Computed values

* FeMgP₂O₇ (P1̄, no. 2): PBEsol, on the structure from r2SCAN+U, of the electrons alone, at long wavelengths index of refraction (GGA-PBEsol) 1.852